crystal; symmetry; method; result
monoclinic Sn4PbCdSe6; C2/m; r2SCAN; "unit-cell volume 651.7 Å³; number of atoms in the cell 24; volume per atom 27.15 Å³"
rhombohedral AlIn3NSb3; R3m; PET-MAD-S 1.6 (machine-learned potential); volume of the unit cell (hexagonal axes, 24 atoms) 656.7 Å³
In2Al3O8; C2/m; PBEsol; unit cell volume (26 atoms) 274.9 Å³
tetragonal lutetium orthosilicate (Lu2SiO5); I4_1/amd; PBEsol; "unit cell volume 442.5 Å³; number of atoms in the cell 32"
Y2Rh2Si; C2/c; r2SCAN; unit-cell volume (20 atoms) 389.2 Å³
tetragonal La7Ni16; I-42m; PBEsol; unit cell volume (Z = 2) 737.8 Å³
CsBaB3O6; P321; r2SCAN; "unit cell volume 1023 Å³; number of atoms in the cell 66"
monoclinic ScAlN2; C2/m; PBEsol; "cell volume 157.4 Å³; number of formula units Z 4"
Cu3Sn; I4/mmm; MACE-MPA-0 (machine-learned potential); "volume of the conventional unit cell 115.3 Å³; number of atoms in the cell 8"
rock-salt PbTe; Fm-3m; r2SCAN+rVV10; unit cell volume (Z = 4) 273.6 Å³
orthorhombic La3Ru; Pnma; r2SCAN; "unit cell volume (16 atoms) 498.4 Å³; volume per atom 31.15 Å³"
rhombohedral bismuth(III) iodide; -; r2SCAN+rVV10; volume of the unit cell (hexagonal axes, Z = 6) 1031 Å³
monoclinic GaIn3PSb2As; Pm; r2SCAN; "cell volume 234.9 Å³; number of formula units Z 1; volume per atom 29.36 Å³"
Cd2Hg8S8TeSe; Pm; LDA; unit cell volume (20 atoms) 517.2 Å³
hexagonal SrLaAl6; P-6m2; r2SCAN; "cell volume V 185.0 Å³; number of atoms in the cell 8; volume per atom 23.12 Å³"
BiPt2Te3; P3m1; r2SCAN; "volume of the conventional unit cell (Z = 1) 156.1 Å³; volume per atom 26.02 Å³"
cubic Sn15VTe16; Im-3m; r2SCAN+rVV10; "conventional cell volume 1994 Å³; number of formula units Z 2; volume per atom 31.16 Å³"
tetragonal MgPt5Si; P4/mmm; r2SCAN; "cell volume 107.6 Å³; number of formula units Z 1"
rhombohedral InGa3P3As; R3m; r2SCAN; "cell volume V (hexagonal axes) 532.4 Å³; number of formula units Z 3; volume per atom 22.18 Å³"
TiNbO4; I-4m2; vdW-DF2; "unit cell volume (Z = 2) 158.8 Å³; volume per atom 13.23 Å³"
monoclinic TaNb2Se6H3; Cm; SevenNet-0+D3(BJ) (machine-learned potential); "unit cell volume 437.3 Å³; number of atoms in the cell 24"
TaAs; P63/mmc; r2SCAN; "cell volume 69.39 Å³; number of formula units Z 2"
rhombohedral Sr3Pd8Ag; R3m; r2SCAN; unit cell volume (hexagonal axes, 36 atoms) 696.6 Å³
trigonal Ga3AsP2; P3m1; r2SCAN; "unit cell volume (6 atoms) 126.3 Å³; volume per atom 21.05 Å³"
rock salt magnesium monoxide; -; PBE+D3(BJ); "conventional cell volume 74.49 Å³; number of formula units Z 4; volume per atom 9.312 Å³"
tetragonal HfTa2O6; P4_2/mnm; r2SCAN; "unit cell volume 216.9 Å³; number of atoms in the cell 18"
rhombohedral lanthanum aluminum oxide; -; PET-OMat-S (machine-learned potential); unit cell volume (hexagonal axes, Z = 6) 334.2 Å³
orthorhombic Li3MgZrNb3W4O24; Pmm2; r2SCAN; unit-cell volume (36 atoms) 410.4 Å³
γ-Na2UF6; -; r2SCAN; volume of the conventional unit cell (18 atoms) 249.1 Å³
orthorhombic Fe6MnPdB4; Amm2; HISS; "volume of the conventional unit cell 245.9 Å³; number of atoms in the cell 24"
cubic stannic chloride (SnCl4); P-43m; PET-OMAD-S+D3(BJ) (machine-learned potential); "volume of the conventional unit cell 140.3 Å³; number of formula units Z 1"
cubic HfAuCu4; F-43m; WC; "cell volume V (24 atoms) 320.4 Å³; volume per atom 13.35 Å³"